Simulation summary

| Crystal | Space group | System | Functional | Limiting barrier from rutile TiO2 by HSE06 [eV] | Barrier for holes from rutile TiO2 by HSE06 [eV] | Barrier for electrons from rutile TiO2 by HSE06 at the most stable face [eV] |
|---|---|---|---|---|---|---|
| SiSe2 | P42/nmc | (001) surface | band alignment (HSE06, as a correction to r²SCAN+rVV10) | -2.96 | -2.96 | 1.37 |